Calculated properties

Within r²SCAN, MnCu$_3$ in Pm-3m is found to have a magnetic moment of 0.00 μB per formula unit. Within LDA, NiAs-type CrSb (remark: other calculations of this phase find no net moment) is found to have a net magnetic moment of 2.31 μB per formula unit. CoMn$_3$ in P4/nmm was studied in HISS (remark: another spin order may be lower), where its total magnetic moment equals 12.68 μB per formula unit. KPd$_8$Se$_4$Br$_8$ in P-4m2 was studied in r²SCAN, where its magnetic moment equals 0.00 μB per formula unit. Ru$_2$CoPt$_4$Al in P4/mmm was studied in HISS (remark: not the ground state), where its total magnetic moment per formula unit equals 5.85 μB. Within r²SCAN, Ca3WO6 in R3 is found to have a total magnetic moment of 0.00 μB per formula unit. Within r²SCAN, Na4Cr3USe8 in R-3m is found to have a net magnetic moment of 12.0 μB/formula unit. Ti$_2$Ni$_3$Zn in P6$_3$/mmc was studied in r²SCAN, where its magnetic moment equals 1.96 μB/formula unit. FeBe$_3$ in Pm-3m was studied in r²SCAN, where its net magnetic moment per formula unit equals 1.73 μB. CaMnBiBr in Pmm2 was studied in GGA-PBE (remark: not the ground state), where its magnetic moment equals 4.91 μB per formula unit. MnOF in Imma was studied in r2SCAN+U, where its net magnetic moment equals 0.00 μB/formula unit. Within rVV10, Hf$_2$VSnS$_8$ in P2/m (remark: another spin order may be lower) is found to have a total magnetic moment of 1.00 μB per formula unit. Within GGA-PBE, Mn2Sb in P4/nmm (remark: not the ground state) is found to have a net moment per formula unit of 4.89 μB. NaFeAs in P4/nmm was studied in r²SCAN, where its net magnetic moment per formula unit equals 0.00 μB. InGeSi in Cmcm was studied in r²SCAN, where its total spin moment equals 0.00 μB per formula unit. Within r²SCAN, SnGeO$_3$ in P-31m is found to have a net moment of 0.00 μB per formula unit. Within WC, TiAgCu in I4mm is found to have a total spin moment per formula unit of 0.40 μB. PrRu4P12 in Im-3 was studied in B3LYP (remark: 4f moments left out), where its total magnetic moment per formula unit equals 0.59 μB. tetragonal Heusler Rh$_2$FeSb was studied in r²SCAN, where its magnetic moment equals 3.59 μB/formula unit. ErRhGa in Pnma was studied in GGA-PBE (remark: 4f moments left out), where its total magnetic moment per formula unit equals 0.00 μB. Within r²SCAN, PbBi$_3$O$_8$ in C2 is found to have a magnetic moment per formula unit of 0.99 μB. NaInTe2 in I4/mcm was studied in r2SCAN+rVV10, where its net moment per formula unit equals 0.00 μB. Mn$_4$Al$_3$Zn in I4/mmm was studied in r²SCAN (remark: another spin order may be lower), where its total spin moment equals 11.61 μB/formula unit. Within GGA-PBEsol, Co$_2$NiSn$_2$S$_2$ in C2/m is found to have a total magnetic moment of 0.15 μB/formula unit.